Simulation summary

## NaYPo2 (R-3m)
PET-MAD-S 1.6 (machine-learned potential) results
unit cell volume (hexagonal axes): 401.6 Å³
number of atoms in the cell: 12

## LaB₃O₆ (P2₁)
HSE06 hybrid DFT results
unit cell volume (Z = 2): 177.0 Å³
volume per atom: 8.850 Å³

## Cu3TaTeSe2S (Cm)
r2SCAN+rVV10 results
unit cell volume (16 atoms): 360.2 Å³
volume per atom: 22.51 Å³

## Mo₂S₃Se (P3m1)
r2SCAN+D3(BJ) results
unit cell volume: 221.9 Å³
number of formula units Z: 2
volume per atom: 18.49 Å³

## FeOF (P41212)
r2SCAN+U results
unit cell volume (Z = 4): 133.7 Å³

## CdHgZnSe₃ (Imm2)
r2SCAN meta-GGA results
unit cell volume: 323.5 Å³
number of atoms in the cell: 12
volume per atom: 26.96 Å³

## RbLi₄Cl₅ (I4̄)
HSE06 hybrid DFT results
unit cell volume (20 atoms): 482.4 Å³

## U2Nb3Al2Si2 (Pnma)
r2SCAN meta-GGA results
unit cell volume (36 atoms): 678.6 Å³
volume per atom: 18.85 Å³

## HfTiZrS₃Se₃ (R3)
DFT-LDA results
unit cell volume (hexagonal axes): 561.7 Å³
number of formula units Z: 3

## Cr3Si (Pm-3n)
r2SCAN meta-GGA results
unit cell volume: 91.60 Å³
number of atoms in the cell: 8

## Si₂CGe (P4̄m2)
DFT (PBEsol) results
unit cell volume (8 atoms): 120.9 Å³
volume per atom: 15.11 Å³

## SrGa₂ (P6/mmm)
r2SCAN meta-GGA results
unit cell volume: 77.01 Å³
number of atoms in the cell: 3

## K3TaSe4 (I-42m)
DFT (PBEsol) results
unit cell volume (16 atoms): 650.2 Å³
volume per atom: 40.64 Å³

## CaY2Ge2 (P4/mbm)
PET-OMat-S (machine-learned potential) results
unit cell volume (10 atoms): 249.3 Å³
volume per atom: 24.93 Å³

## LaAlSe2 (P21)
PET-MAD-S 1.6 (machine-learned potential) results
unit cell volume: 203.3 Å³
number of formula units Z: 2

## HfNbC (Pmn2₁)
HSE03 results
unit cell volume: 90.50 Å³
number of atoms in the cell: 6